When C₁₂H₂₂CoN₄O₆ in P-1, triclinic is calculated with r2SCAN+rVV10, the elastic constant C11 is 42.5 GPa, the elastic constant C12 is 10.0 GPa, the elastic constant C13 is 12.1 GPa, the elastic constant C22 is 35.0 GPa, the elastic constant C23 is 7.3 GPa and the elastic constant C33 is 27.8 GPa.
We ran DFT (r2SCAN) on TaInCaO₅ in C2/c, monoclinic and found that its electron effective mass m* is 0.53 mₑ.
We ran r2SCAN+rVV10 on InBi₃Se₆ in R3m, rhombohedral and found that its mean Bader atomic volume of bismuth is 23.9 Å3, its mean Bader atomic volume of indium is 18.0 Å3 and its mean Bader atomic volume of selenium is 31.9 Å3.
When PbS in R3m, rhombohedral is calculated with TASK, the electron effective mass m* is 0.98 mₑ. Experimentally, PbS (halite, Fm-3m) has an electron mass of 0.16 m_e.
We ran DFT (r2SCAN) on PdRhLaSbAs in P4/nmm, tetragonal and found that its unscreened plasma frequency is 4.29 eV, its r.m.s. Fermi speed is 6.14 ×10⁵ m/s, its interconnect figure of merit ρλ is 17.1 ×10⁻¹⁶ Ω m², its ωp,min is 3.68 eV, its ωp,max is 4.56 eV and its ρλ along the most favorable axis is 15.2 ×10⁻¹⁶ Ω m².
When a Pr-on-Cs antisite defect (PrCs) in PmPr₂Cs₃S₆ in C2/m, monoclinic (site 2a at 0 0 0, in the growth that favours it most) is calculated with r2SCAN+rVV10 with HSE06 band edges (remark: further charges may be stable), the energy of formation for net charge +2 with the electron chemical potential at the VBM is -3.10 eV and the energy of formation for net charge +1 with the electron chemical potential at the VBM is -0.65 eV.
When γ-Ag₃SI is calculated with DFT (r2SCAN), the average longitudinal optical (LO) phonon energy is 13 meV.
When Bi₃SbS₃ in P2₁/m, monoclinic (+2% biaxial strain in the (100) plane) is calculated with DFT (r2SCAN), the calculated E_gap is 0.7 eV.
When C₁₈H₁₅IO₂S in P2₁, monoclinic is calculated with r2SCAN+rVV10, the ΔHf is -0.1 eV/atom.
We ran DFT-PBEsol on CaMg₂BN₃ in P6₃/mmc, hexagonal (-1% biaxial strain in the (0001) plane) (remark: without LO-TO splitting) and found that its top zone-centre optical mode is 1729 1/cm.
We ran r2SCAN and HSE06 on RuPdF₆ in R-3, rhombohedral and found that its max. polar LO freq. is 663 1/cm.
We ran DFT (LDA) on Sc₄PSeS₂ in P2/m, monoclinic and found that its DOS within ~0.2 eV of EF is 0.450 states/eV per atom.
We ran DFT (r2SCAN) on LuSb₂O₄Cl in P4/mmm, tetragonal and found that its calculated E_gap is 1.3 eV.
We ran r2SCAN with HSE06 band edges on a Si-site vacancy (VSi) in β-NaFeO2-type MgSiN₂ (in the growth that favours it most) and found that its energy of defect formation with the Fermi level at the gap centre is 8.45 eV.
We ran hybrid DFT (HSE06) on BiMgAu in P3m1, trigonal and found that its DOS within ~0.2 eV of EF is 0.302 states/eV per atom and its average Fermi velocity is 10.96 10⁵ m/s.
We ran PBEsol+DMFT on Pd₄Co₃Fe₂ in C2/m, monoclinic and found that its maximum long-time d-shell magnetic moment in the paramagnetic phase is 2.724 μB and its largest instantaneous d-electron local moment is 2.889 μB.
We ran DFT (r2SCAN) on IrLiNaCl₆ in P-31c, trigonal and found that its average Na Bader charge is 0.89 e, its average Li Bader charge is 0.91 e, its average Ir Bader charge is 1.27 e and its average Cl Bader charge is -0.51 e.
When the (104) surface of Sc4AuCd3 in P4/mmm is calculated with DFT (r2SCAN), the surface energy σ is 1.2 J/m².
When In₅PtCa in P4/mmm, tetragonal is calculated with DFT (r2SCAN), the Pt 5d orbital occupancy per atom is 9.0, the occupied Pt 5d band centre relative to EF is -3.75 eV, the In 5s orbital occupancy per atom is 1.2, the occupied In 5s band centre relative to EF is -5.59 eV, the In 5p orbital occupancy per atom is 2.1 and the occupied In 5p band centre relative to EF is -3.29 eV.
We ran hybrid DFT (HSE06) on HfCr₂Na₂S₆ in C2/m, monoclinic and found that its calculated minimum vertical gap between the valence and conduction bands is 2.63 eV and its calculated fundamental gap including spin–orbit effects is 2.53 eV.
We ran DFT (r2SCAN) on Mg2B24C in P-4n2 and found that its no is 2.807 and its nc is 2.771.
When BaMo₂P₄O₁₄(010) in C2/c, monoclinic (outermost layer 2 O (out of 6 O), subsurface a half-occupied layer of Ba, 2 P, 4 O (out of 6 O) and 2 O) is calculated with r2SCAN+U, the filled surface-state level above Ev is 0.50 eV, the onset of empty surface states below the bulk CB edge is 1.83 eV and the azimuthally averaged tensile surface stress is 0.6 N/m.
When the (101) surface of Cu2MgGeTe4 in I-42m (ending in half a plane of Mg over Te) is calculated with r2SCAN+rVV10, the Δz of surface Mg (positive away from the slab center) is -2.33 angstrom.
We ran r2SCAN+SOC on Ru₂SeS₃ in P2₁, monoclinic (remark: The undoped crystal's own electrons and holes change the coefficient by 10 μV/K or more up to 10¹⁸ per cm³ at 600 K and up to 10²⁰ at 900 K, and the second set's often at heavier doping and lower temperature too. Those values, of which some even have their sign reversed, hang on the gap, and on giving electrons and holes the same relaxation time. r2SCAN usually makes a gap too narrow. HSE06 gives these bands a gap of 1.45 eV) and found that its σ/τ (undoped, 600 K) is 0.015 ×10¹⁸ per Ω m s and its σ/τ (undoped, 900 K) is 0.26 ×10¹⁸ per Ω m s.
We ran r2SCANh on Mo₆TiZn₄N₁₂ in P312, trigonal and found that its atomic volume is 10 Å3/atom.
When YLa₂As₂ in P4/mbm, tetragonal is calculated with r2SCAN+rVV10, the La 5d orbital occupancy per atom is 2.2, the La 4f orbital occupancy per atom is 0.2, the occupied La 4f band centre relative to EF is -2.08 eV, the Y 4d orbital occupancy per atom is 1.8, the occupied Y 4d band centre relative to EF is -1.97 eV and the As 4s orbital occupancy per atom is 1.5.
We ran DFT (r2SCAN) on cubic Laves phase Ni₂Ca(110) (outermost layer a half-occupied layer of Ni, subsurface CaNi) and found that its vacuum work function is 3.5 eV.
When the PdSi/Ga₂AsP (110) interface is calculated with r2SCAN with HSE06 band edges (remark: this method failed a lab check: a barrier's change between two contacts on one III–V crystal; this method failed a lab check: a barrier's change between two nitrides or other such compounds on Si or Ge), the Ec − EF at the interface is 1.16 eV and the EF − Ev at the interface is 0.650 eV.
When AgBC₄As₄ in P-43m, cubic is calculated with SevenNet-0 (machine-learned potential), the ΔHf is 1.3 eV/atom.
When Nb incorporated on the Zr sublattice (NbZr) in TiZrBa₂O₆ in Fm-3m, cubic is calculated with r2SCAN with HSE06 band edges, the no. of unpaired electrons for defect charge +1 is 0.00 and the no. of unpaired electrons for defect charge 0 is 1.
When gurimite (V₂Ba₃O₈) is calculated with r2SCANh, the ΔHf is -3.2 eV/atom.
We ran r2SCAN with HSE06 band edges on C incorporated on the O sublattice (CO) in BaAl₂P₄O₁₄ in P-1, triclinic (site 2i at 0.23 0.64 0.98) and found that its (−1/−2) CTL above the VBM is 6.03 eV and its (−1/−2) CTL below the CBM is 1.45 eV.